orthorhombic CaCdSe2 (#62) / r2SCAN / unit cell volume 394.9 Å³ / number of atoms in the cell 16
hexagonal LaGa2 (#191) / PBEsol / unit cell volume (Z = 1) 69.26 Å³
hexagonal ZrTiAs2 (#186) / PBEsol / unit cell volume 146.4 Å³ / number of formula units Z 2
trigonal Li3Te2 (#164) / LDA / unit cell volume 110.0 Å³ / number of formula units Z 1
lawsonite (CaAl2Si2O7(OH)2·H2O) (#63) / optB86b-vdW / unit cell volume (76 atoms) 681.7 Å³
orthorhombic KTaSe3 (#36) / r2SCAN / unit cell volume 569.0 Å³ / number of formula units Z 4
monoclinic ZnCdSe4 (#14) / PBEsol / unit cell volume 265.3 Å³ / number of formula units Z 2
RbPdF6 (R-3m) / PBEsol / unit cell volume (hexagonal axes) 386.3 Å³ / number of formula units Z 3